{"compound": "PuZnAsO", "space_group": "R-3m, no. 166", "method": "HSE06", "calculated least direct gap [eV]": 0.91}
{"compound": "Bi3InSe6", "space_group": "R3m, no. 160", "system": "electrons in the conduction band", "method": "r2SCAN with spin–orbit coupling", "remark": "The undoped crystal's own electrons and holes change the coefficient by 10 μV/K or more up to 10¹⁹ per cm³ at 600 K and up to 10¹⁹ at 900 K, and the second set's often at heavier doping and lower temperature too. Those values hang on the gap, and on giving electrons and holes the same relaxation time. r2SCAN usually makes a gap too narrow. HSE06 gives these bands a gap of 0.29 eV", "Seebeck coefficient at 900 K (doping 1e+18 per cm³) [μV/K]": -117, "Seebeck coefficient at 900 K (doping 1e+19 per cm³) [μV/K]": -163, "Seebeck coefficient at 900 K (doping 1e+20 per cm³) [μV/K]": -106}
{"compound": "Cu4Au3", "space_group": "Immm, no. 71", "method": "r2SCAN", "states at Fermi level with spin-orbit coupling [per eV per atom]": 0.27}
{"compound": "C12H14Cu3I3N4S", "space_group": "P-1", "method": "r2SCAN+rVV10", "elastic constant (C11) [GPa]": 19.5, "elastic constant (C12) [GPa]": 11.7, "elastic constant (C13) [GPa]": 10.8, "elastic constant (C22) [GPa]": 26.0, "elastic constant (C23) [GPa]": 16.9, "elastic constant (C33) [GPa]": 23.1}
{"compound": "Li2SiO3", "space_group": "Cmc2_1, no. 36", "system": "T/K = 600", "method": "r2SCAN", "lattice thermal conductivity [W/(m K)]": 6.3, "isotopically pure lattice thermal conductivity [W/(m K)]": 6.4, "lattice thermal conductivity in 100 nm grains [W/(m K)]": 5.1, "lattice thermal diffusivity [mm²/s]": 1.7, "isochoric heat capacity [MJ/(m³ K)]": 3.72, "heat capacity weighted anharmonic linewidth percent of frequency": 3.5}
{"compound": "C12H16Cl4N2O6Pd", "space_group": "P-1, no. 2", "method": "r2SCAN+rVV10", "elastic constant (C11) [GPa]": 62.8, "elastic constant (C12) [GPa]": 19.3, "elastic constant (C13) [GPa]": 18.5, "elastic constant (C22) [GPa]": 29.1, "elastic constant (C23) [GPa]": 9.9, "elastic constant (C33) [GPa]": 21.4}
{"compound": "EuFe2Si2", "space_group": "I4/mmm, no. 139", "method": "r2SCAN", "mean Bader basin volume (Eu) [Å³]": 17.6, "mean Bader basin volume (Fe) [Å³]": 13.6, "mean Bader basin volume (Si) [Å³]": 18.3}
{"compound": "Dy3NTe3", "space_group": "P2_1/c, no. 14", "method": "r2SCAN+rVV10", "mean Bader charge (Dy) [e]": 1.83, "mean Bader charge (N) [e]": -1.79, "mean Bader charge (Te) [e]": -1.23}
{"compound": "Sr2Sc2O5", "space_group": "C2/m, no. 12", "system": "holes", "method": "r2SCAN with spin–orbit coupling", "Seebeck coefficient at 900 K (doping 1e+18 per cm³) [μV/K]": 804, "Seebeck coefficient at 900 K (doping 1e+19 per cm³) [μV/K]": 606, "Seebeck coefficient at 900 K (doping 1e+20 per cm³) [μV/K]": 409, "Seebeck coefficient at 900 K (doping 1e+21 per cm³) [μV/K]": 218}
{"compound": "Ca8N5", "space_group": "F-43m, no. 216", "method": "r2SCAN", "electrons outside the atoms per formula unit": 0.54}
{"compound": "BaLaNi2Ge4", "space_group": "Amm2", "method": "r2SCAN", "resistivity times mean free path along worst axis [×10⁻¹⁶ Ω m²]": 34.1}
{"compound": "wurtzite-stannite Cu2HgGeS4", "space_group": "Pmn2_1, no. 31", "system": "pressurized to 4 GPa", "method": "r2SCANh", "calculated smallest direct gap [eV]": 1.234, "experimental value": "Cu2HgGeS4 (high-temperature orthorhombic, Pmn21) at ambient pressure: band gap = 1.6 eV"}
{"compound": "Sr4NF5", "space_group": "Immm", "method": "HSE06", "calculated band gap [eV]": 2.7}
{"compound": "SrLa2O4", "space_group": "Pnma, no. 62", "method": "r2SCAN", "rms displacement at 298 K (Sr, a) [Å]": 0.096, "rms displacement at 298 K (Sr, b) [Å]": 0.107, "rms displacement at 298 K (Sr, c) [Å]": 0.094, "rms displacement at 298 K (La, a) [Å]": 0.081, "rms displacement at 298 K (La, b) [Å]": 0.067, "rms displacement at 298 K (La, c) [Å]": 0.082}
{"compound": "NiMnSc2O6", "space_group": "P21/c", "method": "r2SCAN+U shifted to the HSE06 gap", "refractive index at 589 nm (at 11° from c)": 2.41, "refractive index at 589 nm (at 23° from a)": 2.46, "refractive index at 589 nm (along b)": 2.50}
{"compound": "Li2HfI6", "space_group": "R-3, no. 148", "method": "vdW-DF3-opt2", "lowest optical phonon at the zone centre (negative if imaginary) [cm⁻¹]": 51.21}
{"compound": "Ni5Rh2Pt5", "space_group": "C2/m, no. 12", "method": "r2SCAN", "volume [Å³ per atom]": 13}
{"compound": "a-Si0.72Ca0.28O1.316N0.269", "method": "r2SCAN+rVV10", "remark": "a learned potential made the glass", "density [g/cm³]": 2.65}
{"compound": "Rb2PbBr4", "space_group": "C2/m, no. 12", "method": "vdW-DF3-opt2", "calculated band gap [eV]": 2.8}
{"compound": "AlGe", "space_group": "Pbca, no. 61", "system": "temperature: 300", "method": "Boltzmann equation in PET-MAD, on a structure that the potential relaxed and DFT didn't", "share of the lattice thermal conductivity that is tunnelling between modes at 300 K by the Boltzmann equation in a learned potential [%]": 2.49, "share of the heat-carrying phonons' scattering that is by four-phonon collisions at 300 K by the Boltzmann equation in a learned potential [%]": 7.0, "free path beyond which half of the heat is carried at 300 K by the Boltzmann equation in a learned potential [nm]": 104.7, "lattice thermal conductivity along a at 300 K by the Boltzmann equation in a learned potential [W/(m K)]": 7.07, "lattice thermal conductivity along b at 300 K by the Boltzmann equation in a learned potential [W/(m K)]": 7.37, "lattice thermal conductivity along c at 300 K by the Boltzmann equation in a learned potential [W/(m K)]": 5.43}
{"compound": "ordered CsO4I0.5Br0.5", "space_group": "I-4m2, no. 119", "system": "+1.5% (001) biaxial strain, out-of-plane dimension fixed", "method": "HSE06", "calculated smallest direct gap [eV]": 4.641}
{"compound": "ZrSn2S3Se3", "space_group": "P3m1, no. 156", "system": "-0.75% [11-20] uniaxial strain", "method": "LDA", "calculated band gap [eV]": 0.3}
{"compound": "TiNbPtAl5", "space_group": "Pmm2, no. 25", "method": "PET-OMat-S (machine-learned potential)", "remark": "without LO-TO splitting", "highest zone-center phonon [cm⁻¹]": 364}
{"compound": "BiInSe2", "space_group": "R3m, no. 160", "system": "holes", "method": "HSE06 with spin–orbit coupling", "Seebeck coefficient at 900 K (doping 1e+18 per cm³) [μV/K]": 50, "Seebeck coefficient at 900 K (doping 1e+19 per cm³) [μV/K]": 163, "Seebeck coefficient at 900 K (doping 1e+20 per cm³) [μV/K]": 237, "Seebeck coefficient at 900 K (doping 1e+21 per cm³) [μV/K]": 111}
{"compound": "ScPd6Ga", "space_group": "Cmmm, no. 65", "method": "r2SCAN", "volume [Å³ per atom]": 15}
{"compound": "CaFeGaO4", "space_group": "Cmcm, no. 63", "system": "T/K = 600", "method": "r2SCAN+U", "lattice thermal conductivity within one 100 nm grain (a) [W/(m K)]": 5.1, "lattice thermal conductivity within one 100 nm grain (b) [W/(m K)]": 4.0, "lattice thermal conductivity within one 100 nm grain (c) [W/(m K)]": 11}
{"compound": "K2BiInBr6", "space_group": "R3, no. 146", "method": "r2SCAN+rVV10 shifted to the HSE06 gap", "refractive index at long wavelengths": 2.11, "electronic permittivity": 4.45, "refractive index at 589 nm": 2.41, "birefringence at long wavelengths": 0.008, "birefringence at 589 nm": 0.052, "onset of direct absorption at 1 per μm [eV]": 2.23}
{"compound": "Hf5Ge3", "space_group": "P6_3/mcm, no. 193", "system": "indium incorporated on the hafnium sublattice (8-fold site), 1 in every 20 substituted", "method": "r2SCAN", "substitution energy [eV]": 2.2}
{"compound": "rhombohedral Sb2TeSe2 (0001)/hexagonal CdS (0001)A heterojunction", "method": "r2SCAN+rVV10 with HSE06 band edges", "conduction offset (film less substrate) [eV]": -1.21}
{"compound": "Na2LiCoH6", "space_group": "P-3m1, no. 164", "method": "PBEsol+DMFT", "largest lasting moment of a d shell in the paramagnet [μB]": 0.000, "largest instantaneous moment of a d shell [μB]": 1.152}
{"compound": "MnPt3O8", "space_group": "R-3m, no. 166", "method": "r2SCAN+rVV10", "energy above hull [meV/atom]": 108, "cohesive energy [eV/atom]": 4.63, "density [g/cm³]": 9.27, "formation energy with spin-orbit coupling [eV/atom]": -0.935}
{"compound": "(110) Ga2GeTe surface", "space_group": "I-42d, no. 122", "method": "the study of adsorption in HSE06+D4 (starting from r2SCAN's structures)", "adsorption energy of CO by HSE06+D4 [eV]": -0.37}